First-principles data

| Formula | Symmetry | Method | Remark | Result | lab value |
|---|---|---|---|---|---|
| monoclinic Pd$_2$Sr$_2$Zn$_3$ | C2/m | DFT (r2SCAN) | - | E$_{hull}$ 3 meV atom⁻¹; cohesion energy 2.84 eV atom⁻¹; DOS at E$_F$ 0.44 per eV per atom; γ$_{bare}$ 7.28 mJ/(mol K²); theoretical density 6.36 g cm⁻³ | - |
| monoclinic At$_3$Ba | P2$_1$/m | r2SCAN+rVV10 | - | E$_{hull}$ 4 meV atom⁻¹; DOS at E$_F$ 0.12 per eV per atom; γ$_{bare}$ 1.08 mJ/(mol K²); theoretical density 6.84 g cm⁻³; formation energy with SOC -1.259 eV atom⁻¹ | - |
| orthorhombic Cu$_2$Mg$_6$Pd | Immm | DFT (r2SCAN) | - | E$_{hull}$ 42 meV atom⁻¹; cohesion energy 2.67 eV atom⁻¹; DOS at E$_F$ 0.38 per eV per atom; γ$_{bare}$ 8.10 mJ/(mol K²); theoretical density 3.90 g cm⁻³ | - |
| orthorhombic Al$_{10}$Ir$_2$Y | Cmcm | DFT (r2SCAN) | - | E$_{hull}$ 4 meV atom⁻¹; cohesion energy 4.80 eV atom⁻¹; DOS at E$_F$ 0.30 per eV per atom; γ$_{bare}$ 9.1 mJ/(mol K²); theoretical density 5.92 g cm⁻³; formation energy with SOC -0.612 eV atom⁻¹ | - |
| Ru3Al2B2 | Cmmm | DFT (r2SCAN) | - | E$_{hull}$ 81 meV atom⁻¹; cohesion energy 6.01 eV atom⁻¹; DOS at E$_F$ 0.35 per eV per atom; γ$_{bare}$ 5.81 mJ/(mol K²); theoretical density 8.08 g cm⁻³ | - |
| rhombohedral C$_2$GeV$_4$ | R-3m | DFT (r2SCAN) | - | E$_{hull}$ 96 meV atom⁻¹; cohesion energy 5.89 eV atom⁻¹; DOS at E$_F$ 0.63 per eV per atom; γ$_{bare}$ 10.36 mJ/(mol K²); theoretical density 6.22 g cm⁻³ | - |
| monoclinic Al$_2$Au$_4$Mg$_3$ | C2/m | DFT (r2SCAN) | - | E$_{hull}$ 70 meV atom⁻¹; cohesion energy 3.39 eV atom⁻¹; DOS at E$_F$ 0.27 per eV per atom; γ$_{bare}$ 5.67 mJ/(mol K²); theoretical density 9.47 g cm⁻³; formation energy with SOC -0.518 eV atom⁻¹ | - |
| Ba4Sr4Ca5 | I4/m | DFT (r2SCAN) | - | E$_{hull}$ 17 meV atom⁻¹; cohesion energy 1.98 eV atom⁻¹; DOS at E$_F$ 0.71 per eV per atom; γ$_{bare}$ 21.7 mJ/(mol K²); theoretical density 2.59 g cm⁻³ | - |
| tetragonal Au$_2$Si$_2$Sm | I4/mmm | DFT (r2SCAN) | 4f levels left out | E$_{hull}$ 0.0 meV atom⁻¹; DOS at E$_F$ 0.24 per eV per atom; γ$_{bare}$ 2.75 mJ/(mol K²); theoretical density 10.67 g cm⁻³; formation energy with SOC -0.644 eV atom⁻¹ | - |
| Tl2Pu2Cl7 | Cmmm | r2SCAN+rVV10 | - | E$_{hull}$ 51 meV atom⁻¹; cohesion energy 3.95 eV atom⁻¹; DOS at E$_F$ 0.68 per eV per atom; γ$_{bare}$ 17.7 mJ/(mol K²); theoretical density 5.85 g cm⁻³; formation energy with SOC -1.940 eV atom⁻¹ | - |
| monoclinic BiHf$_2$ | C2/m | DFT (r2SCAN) | - | E$_{hull}$ 0.0 meV atom⁻¹; cohesion energy 5.21 eV atom⁻¹; DOS at E$_F$ 0.39 per eV per atom; γ$_{bare}$ 2.79 mJ/(mol K²); theoretical density 13.34 g cm⁻³; formation energy with SOC -0.188 eV atom⁻¹ | - |
| orthorhombic GaMgScSn | Pmmm | DFT (r2SCAN) | - | E$_{hull}$ 72 meV atom⁻¹; cohesion energy 3.39 eV atom⁻¹; DOS at E$_F$ 0.40 per eV per atom; γ$_{bare}$ 3.80 mJ/(mol K²); theoretical density 5.28 g cm⁻³; formation energy with SOC -0.434 eV atom⁻¹ | - |
| rhombohedral Ag$_2$InPtSc$_4$ | R-3m | DFT (r2SCAN) | - | E$_{hull}$ 8 meV atom⁻¹; cohesion energy 4.38 eV atom⁻¹; DOS at E$_F$ 0.73 per eV per atom; γ$_{bare}$ 13.76 mJ/(mol K²); theoretical density 7.36 g cm⁻³; formation energy with SOC -0.637 eV atom⁻¹ | - |
| monoclinic Ba$_6$PtZn$_2$ | P2$_1$/c | DFT (r2SCAN) | - | E$_{hull}$ 50 meV atom⁻¹; cohesion energy 2.62 eV atom⁻¹; DOS at E$_F$ 0.89 per eV per atom; γ$_{bare}$ 18.90 mJ/(mol K²); theoretical density 4.62 g cm⁻³; formation energy with SOC -0.284 eV atom⁻¹ | - |
| orthorhombic FeMn | Pmma | DFT (r2SCAN) | - | E$_{hull}$ 138 meV atom⁻¹; cohesion energy 3.81 eV atom⁻¹; DOS at E$_F$ 0.57 per eV per atom; γ$_{bare}$ 2.70 mJ/(mol K²); theoretical density 6.89 g cm⁻³ | - |
| tetragonal CuPd$_{14}$Sc | P4/mmm | DFT (r2SCAN) | - | E$_{hull}$ 14 meV atom⁻¹; cohesion energy 4.32 eV atom⁻¹; DOS at E$_F$ 1.18 per eV per atom; γ$_{bare}$ 44.3 mJ/(mol K²); theoretical density 11.12 g cm⁻³ | - |
| orthorhombic N$_2$PSc$_4$ | Cmcm | DFT (r2SCAN) | - | E$_{hull}$ 78 meV atom⁻¹; cohesion energy 5.84 eV atom⁻¹; DOS at E$_F$ 0.40 per eV per atom; γ$_{bare}$ 6.58 mJ/(mol K²); theoretical density 3.90 g cm⁻³ | - |
| hexagonal CuInSc | P-6m2 | DFT (r2SCAN) | - | E$_{hull}$ 68 meV atom⁻¹; cohesion energy 3.80 eV atom⁻¹; DOS at E$_F$ 0.61 per eV per atom; γ$_{bare}$ 4.35 mJ/(mol K²); theoretical density 6.52 g cm⁻³ | - |
| tetragonal As$_2$Ca$_2$Pd$_5$ | P4/mmm | DFT (r2SCAN) | - | E$_{hull}$ 46 meV atom⁻¹; cohesion energy 4.13 eV atom⁻¹; DOS at E$_F$ 0.34 per eV per atom; γ$_{bare}$ 7.29 mJ/(mol K²); theoretical density 7.80 g cm⁻³ | - |
| orthorhombic Sc$_3$Sn$_7$ | Cmmm | DFT (r2SCAN) | - | E$_{hull}$ 44 meV atom⁻¹; cohesion energy 3.87 eV atom⁻¹; DOS at E$_F$ 0.36 per eV per atom; γ$_{bare}$ 8.4 mJ/(mol K²); theoretical density 6.76 g cm⁻³; formation energy with SOC -0.382 eV atom⁻¹ | - |
| tetragonal MnPd$_6$Y | P4/mmm | DFT (r2SCAN) | - | E$_{hull}$ 23 meV atom⁻¹; cohesion energy 4.59 eV atom⁻¹; DOS at E$_F$ 0.75 per eV per atom; γ$_{bare}$ 14.24 mJ/(mol K²); theoretical density 10.11 g cm⁻³ | - |
| cubic CGa$_2$NiTi$_3$ | Fd-3m | DFT (r2SCAN) | - | E$_{hull}$ 0.0 meV atom⁻¹; cohesion energy 5.33 eV atom⁻¹; DOS at E$_F$ 0.76 per eV per atom; γ$_{bare}$ 12.46 mJ/(mol K²); theoretical density 6.43 g cm⁻³ | - |
| trigonal H$_3$Lu | - | DFT (r2SCAN) | - | E$_{hull}$ 0.0 meV atom⁻¹; cohesion energy 3.52 eV atom⁻¹; DOS at E$_F$ 0.013 per eV per atom; γ$_{bare}$ 0.12 mJ/(mol K²); theoretical density 8.61 g cm⁻³ | density 8.36 g/cm³ (hexagonal) |
| tetragonal AlGaTi$_2$ | P4/mmm | DFT (r2SCAN) | - | E$_{hull}$ 11 meV atom⁻¹; cohesion energy 4.44 eV atom⁻¹; DOS at E$_F$ 0.70 per eV per atom; γ$_{bare}$ 6.64 mJ/(mol K²); theoretical density 5.07 g cm⁻³ | - |
| cubic CrFrN$_2$ | Fd-3m | DFT (r2SCAN) | - | E$_{hull}$ 3 meV atom⁻¹; DOS at E$_F$ 0.24 per eV per atom; γ$_{bare}$ 2.24 mJ/(mol K²); theoretical density 7.13 g cm⁻³; formation energy with SOC -0.489 eV atom⁻¹ | - |
| trigonal RuY$_2$Zn$_6$ | P-3m1 | DFT (r2SCAN) | - | E$_{hull}$ 29 meV atom⁻¹; cohesion energy 2.95 eV atom⁻¹; DOS at E$_F$ 0.54 per eV per atom; γ$_{bare}$ 11.34 mJ/(mol K²); theoretical density 7.12 g cm⁻³ | - |
| orthorhombic MnRbSe$_3$Th | Cmcm | r2SCAN+rVV10 | - | E$_{hull}$ 62 meV atom⁻¹; cohesion energy 4.66 eV atom⁻¹; DOS at E$_F$ 0.25 per eV per atom; γ$_{bare}$ 3.48 mJ/(mol K²); theoretical density 5.76 g cm⁻³; formation energy with SOC -1.530 eV atom⁻¹ | - |
| tetragonal Ca$_2$Rh$_5$Si$_2$Sn | P4/mbm | DFT (r2SCAN) | - | E$_{hull}$ 0.0 meV atom⁻¹; cohesion energy 5.26 eV atom⁻¹; DOS at E$_F$ 0.22 per eV per atom; γ$_{bare}$ 5.1 mJ/(mol K²); theoretical density 7.74 g cm⁻³; formation energy with SOC -0.855 eV atom⁻¹ | - |
| rhombohedral IrSr$_2$Zn | R3m | r2SCAN+rVV10 | - | E$_{hull}$ 0.0 meV atom⁻¹; cohesion energy 3.60 eV atom⁻¹; DOS at E$_F$ 0.83 per eV per atom; γ$_{bare}$ 7.80 mJ/(mol K²); theoretical density 5.62 g cm⁻³; formation energy with SOC -0.284 eV atom⁻¹ | - |
| orthorhombic CuHfS$_4$Sn | Imma | DFT (r2SCAN) | - | E$_{hull}$ 61 meV atom⁻¹; cohesion energy 4.60 eV atom⁻¹; DOS at E$_F$ 0.26 per eV per atom; γ$_{bare}$ 4.34 mJ/(mol K²); theoretical density 5.53 g cm⁻³; formation energy with SOC -0.974 eV atom⁻¹ | - |
| tetragonal BiMnO$_6$Rh | P4$_2$nm | r2SCAN+U | - | E$_{hull}$ 114 meV atom⁻¹; DOS at E$_F$ 0.47 per eV per atom; γ$_{bare}$ 9.99 mJ/(mol K²); theoretical density 7.52 g cm⁻³; formation energy with SOC -1.217 eV atom⁻¹ | - |
| Nb5W3 | P4/mmm | DFT (r2SCAN) | - | E$_{hull}$ 15 meV atom⁻¹; cohesion energy 7.04 eV atom⁻¹; DOS at E$_F$ 0.85 per eV per atom; γ$_{bare}$ 16.00 mJ/(mol K²); theoretical density 12.33 g cm⁻³; formation energy with SOC -0.019 eV atom⁻¹ | - |